{"formula": "baddeleyite-type TiO₂", "sg": "P2₁/c, monoclinic", "xc": "r2SCAN+rVV10", "electron effective mass m* [m0]": 1.95, "measured": "TiO2 (anatase, I41/amd): electron mass = 1 m_e (single crystal)"}
{"formula": "diamond (C)", "case": "+0.8% (001) biaxial strain", "xc": "WC", "electron effective mass m* [m0]": 0.39, "measured": "unstrained C (diamond, Fd-3m): electron mass = 0.386 m_e (single crystal, conductivity, time-resolved cyclotron resonance)"}